{"formula": "Ni₄Sn₅Ge₃", "sg": "P4̄3m, no. 215", "case": "uniaxial strain ∥ [001]: +2.4%", "xc": "PBEsol+DMFT", "electronic heat capacity coefficient γ [mJ/(mol K²)]": 9.44}